When tetragonal N40PdTi39 (I4/m) is calculated with r²SCAN, the bulk modulus B0 is 293 GPa.

We ran r²SCAN+U+rVV10 on Al2VO5 (C2/c) and found that its bulk modulus B0 is 236 GPa.